Simulation summary

Compound & Symmetry & System & Functional & Remark & Result \\
\hline
NaSrSb & F-43m & - & GGA-PBEsol & - & Poisson's ratio (Voigt–Reuss–Hill average) 0.276; isotropic aggregate V_P 3.548 km s⁻¹; transverse sound velocity v_t of the polycrystalline aggregate 1.974 km s⁻¹; θ_D from elastic constants 198.2 K \\
anorthite (CaAl2Si2O8) & P-1 & - & HSE06 & - & calculated smallest direct band-gap energy E_g,dir 6.72 eV; calculated band gap in the presence of spin-orbit coupling 6.72 eV \\
Ge5Si11(001) & Cm & outermost layer Ge, subsurface Ge and Ge and, on the other side, outermost layer Si, subsurface Si, Ge, Si, Si, Si, Si, Si and Si & r²SCAN & - & averaged surface energy E_surf 1.39 J m-2; lowest empty surface level below the bottom of the conduction band 0.57 eV; mean direction-averaged surface stress (tensile positive) 1.1 N/m \\
Na2SnF6 & P42/mnm & - & r²SCAN & - & ab-plane effective electron mass 0.72 m_e; electron m* (∥ c) 0.69 m_e \\
KTbS2 & R-3m & - & r2SCAN+rVV10 & - & magnitude of the S quadrupole coupling constant 0.039 MHz; maximum sulfur nuclear quadrupole resonance (NQR) frequency 0.019 MHz \\
LaCo2AlO5 & P1 & - & r2SCAN+U & - & calculated band gap E_g 2.4 eV \\
TmCuAs2 & P4/nmm & - & r²SCAN & - & highest phonon energy ħω_max 27 meV \\
CaZn4 & I4/mmm & - & r²SCAN & - & bulk elastic modulus 62 GPa \\
ZrW2O8 & C2/m & - & r2SCAN+rVV10 shifted to the HSE06 gap & - & optical absorption edge at 1 μm⁻¹ (direct transitions only) 4.94 eV; calculated absorption onset relative to the band gap 0.16 eV; optical absorption edge at 10 μm⁻¹ (direct transitions only) 5.19 eV; absorption coefficient at 589 nm from direct transitions 0.00 per μm; maximum theoretical PV efficiency for a 0.5-micrometer-thick absorber (direct absorption only) 0.0 % \\
BaCd2Cl6 & P-31m & - & HSE06 & - & calculated smallest direct band-gap energy E_g,dir 5.51 eV; calculated band gap in the presence of spin-orbit coupling 5.34 eV \\
Y2PdZn & P4/mmm & - & HSE06 & - & formation energy -0.7 eV/atom \\
Ta3O & C2/m & - & r²SCAN & - & net magnetization 0.0 μ_B/atom \\
PdNi4Zn5 & P4/mmm & - & HISS & - & calculated band gap E_g 0.0 eV \\
AgAlS2 & R-3m & - & GGA-PBEsol & - & bulk elastic modulus 78 GPa \\
Fm-3m PbSe(100)/Fm-3m RbH(100), lattice match 2 & - & - & r2SCAN+rVV10 & - & interfacial work of separation 0.375 J m-2; minimum interfacial distance 2.20 angstrom; dipole-induced potential shift at the interface 1.91 eV \\
amorphous Ge36As28Te26S10 & - & - & r2SCAN with HSE06's shift & a learned potential made the glass; this method failed a lab check: Tauc gap, between like materials & calculated E_g (Tauc) 0.475 eV \\
Cu2HgGeSe2Te2 & Fmm2 & -1.6% biaxial strain in the (010) plane & r²SCAN & - & lattice parameter along the a axis 8.343 angstrom; cell length b 8.621 angstrom; lattice parameter c 11.31 angstrom; mass per unit volume 6.644 g/cm³; mean nearest-neighbour (NN) spacing 2.488 angstrom; shortest bond length from Te to its first coordination sphere 2.535 angstrom \\
Cu2CdSiSeS3 & Cm & - & r²SCAN & - & cell volume per atom 20 Å³ per atom \\
HfTiTe4 & Imm2 & - & GAM & doubtful: it includes the strain energy of another functional's geometry & formation energy -0.1 eV/atom \\
ZrTiGe2O8 & Immm & - & GW (G0W0 from PBE) & - & calculated band gap E_g 3.1 eV \\
RbFeO6Cl & P312 & - & HSE06 & - & maximum site-projected spin moment 1.829 μ_B \\
double perovskite Ba2ZnMoO6 & - & missing O atom (v_O), in the growth that favours it most & r2SCAN with HSE06 band edges & further charges may be stable & midgap formation energy -1.30 eV \\
Zn2SeS & P3m1 & neutral missing Zn atom (v_Zn), site 1b at 1/3 2/3 0.48, Zn-rich & r²SCAN & - & unrelaxed defect formation energy 3.98 eV; net magnetic moment change Δμ 0.0 μ_B \\
Zn2Sn2As3N & C2 & - & r²SCAN & may be too low, without LO-TO splitting & highest phonon frequency ω_max 530 cm^-1 \\
Y2ZnS4 thiospinel & - & at 300 K & r²SCAN & - & force from third-order IFCs as % of that from second-order IFCs at classical thermal displacements 20; percent of heat-carrying phonon scattering due to four-phonon processes 8; percentage contribution of tunneling to thermal conductivity 3 \\
In(TeO3)F & P21/c & - & r2SCAN+rVV10 & - & effective mass of electrons 1.40 m_e \\
Ag2Sb3S6 & C2/m & - & r²SCAN & - & cell volume per atom 23 Å³ per atom \\
Tl2CeP2S7 & P21/c & (001) surface, ending in S over S and Tl & r2SCAN+rVV10 & - & isotropic part of the surface stress tensor (positive for tension) 0.0 N/m \\
Sr2Pd6Sb3 & P-62m & - & r²SCAN & - & electronic density of states N(E_F) with SO coupling 0.23 per eV per atom \\
BaCoNiSb2 & I-4m2 & - & SevenNet-0 (machine-learned potential) & - & formation energy -0.5 eV/atom \\
CeCuGeH & P-3m1 & - & r²SCAN & - & average Bader volume per Ce atom 20.0 Å3; average Bader volume per Cu atom 15.2 Å3; average Bader volume per Ge atom 22.1 Å3; average Bader volume per H atom 5.8 Å3 \\
Li4Zn4AsP3 & Cm & - & r2SCAN+D3(BJ)-ATM & doubtful & effective mass of electrons 0.22 m_e \\